Compound; Symmetry; Method; Result
perovskite potassium cobalt trifluoride; -; BEEF-vdW; volume of the conventional unit cell (Z = 1) 72.35 Å³
cobalt aluminum silicide Co₂AlSi; #225; r2SCAN; volume of the conventional unit cell (Z = 4) 172.8 Å³
Ba2Sc2Ag2Te5Se; Amm2; r²SCAN+D3(BJ)-ATM; volume of the conventional unit cell (24 atoms) 706.0 Å³
Ti-Nb-In compound TiNb₄In; #65; PBEsol; "volume of the conventional unit cell (Z = 2) 213.7 Å³; volume per atom 17.81 Å³"
Cd1 Hg2 Se1 Te2; #156; MACE-MPA-0 (machine-learned potential); "volume of the conventional unit cell 208.5 Å³; number of atoms in the cell 6"
Cd1 S2 Se3 Zn4; #160; PET-OMat-S (machine-learned potential); "volume of the conventional unit cell (hexagonal axes) 702.2 Å³; number of atoms in the cell 30; volume per atom 23.41 Å³"
potassium silver gold bromide K₄AgAuBr₁₀; #99; HSE06; volume of the conventional unit cell (Z = 1) 548.8 Å³
Au2 C2 N2 S1 Se1; #6; PBEsol; "volume of the conventional unit cell 187.9 Å³; number of atoms in the cell 8; volume per atom 23.49 Å³"